Computed values

When 6H-SiC (P63mc) (+1.6% uniaxial strain along [0001], other dimensions held) is calculated with DFT-LDA, the calculated band gap is 1.9 eV. As measured, unstrained SiC (6H, P63mc) has a band gap of 3.03 eV (300 K).
When AlSb (F-43m) (at 2 GPa) is calculated with PBE0, the calculated band gap is 2.5 eV. When AlSb (zincblende, F-43m) at ambient pressure is measured, the band gap is 1.62 eV.
We ran rev-vdW-DF2 on a 2D sheet of NiSO and found that its calculated band gap is 0.3 eV.
We ran HSE06@PBE on Si5GeN8 (Pm) (+2.4% uniaxial strain along [010]) and found that its calculated band gap is 5.1 eV.
When fluorite CdF2 is calculated with DFT-LDA, the calculated band gap is 3.0 eV. In experiments on it, the band gap is 8.0 eV (approximate value).
When zinc-blende HfC (F-43m) is calculated with GGA-PBEsol, the calculated band gap is 0.2 eV.
When LaO(NO3) (Pmmn) is calculated with HSE, the calculated band gap is 4.2 eV.
When ZrSnO4 (Pnc2) is calculated with DD-r2SCANH with spin-orbit coupling, the calculated band gap is 5.8 eV.